Li2BiInS4 [C2/c] by r2SCAN → ε∞ 8.86, minimum optical vibrational frequency 33 cm⁻¹, max. Gamma-point phonon frequency (incl. LO/TO splitting) 331 cm⁻¹, average Born effective charge of In 4.63 e, highest principal index of refraction 3.11
MgBe₂F₆ [C2] by r2SCAN → ε∞ 1.73, lowest optical phonon frequency at Γ 62 cm⁻¹, max. Gamma-point phonon frequency (incl. LO/TO splitting) 987 cm⁻¹
mercurous bromide (HgBr) [I4/mmm] by r2SCAN → ε∞ 5.82
lanthanum copper oxytelluride (LaCuOTe) [P4/nmm] by r2SCAN → ε∞ 8.01, lowest optical phonon frequency at Γ 18 cm⁻¹, max. Gamma-point phonon frequency (incl. LO/TO splitting) 511 cm⁻¹, mean infrared-active phonon frequency 114 cm⁻¹
CsKTeS₂ [Cmc2₁] by r2SCAN → ε∞ 5.05
GeSb₂Se₃S [R3m] by r2SCAN → ε∞ 23.57
ZrIrBi [F4̄3m] by r2SCAN → ε∞ 18.33, lowest optical phonon frequency at Γ 147 cm⁻¹, highest phonon frequency 201 cm⁻¹
silver bromide (AgBr) [P6₃/mmc] by r2SCAN → ε∞ 5.22, minimum optical vibrational frequency -51 cm⁻¹, max. Gamma-point phonon frequency (incl. LO/TO splitting) 149 cm⁻¹ [observed: AgBr (Fm-3m): electronic permittivity = 4.6 (table mostly at 300 K)]
KAl(SO4)2 [P-3] by r2SCAN → ε∞ 2.36, minimum optical vibrational frequency 100 cm⁻¹, max. Gamma-point phonon frequency (incl. LO/TO splitting) 1304 cm⁻¹, reciprocal effective permittivity for polarons (1/ε∞ − 1/ε0) 0.260
NaYF4 [P3] by r2SCAN → ε∞ 2.30
CsBi₂CuS₄ [Cmc2₁] by r2SCAN → ε∞ 10.75
magnesium fluorosilicate (MgSiF₆) [Imma] by r2SCAN → ε∞ 1.65
CaMgZr₂N₄ [R3̄m] by PBEsol → ε∞ 9.65, lowest optical phonon frequency at Γ 87 cm⁻¹, max. Gamma-point phonon frequency (incl. LO/TO splitting) 631 cm⁻¹, static birefringence 3.04, lowest polar transverse optical phonon frequency ωTO 158 cm⁻¹
LaO(IO₃) [Pca2₁] by r2SCAN → ε∞ 4.22
ZnGeClF₃ [Pmn2₁] by r2SCAN → ε∞ 2.63
Li₃TlCl₆ [C2/m] by r2SCAN → ε∞ 3.43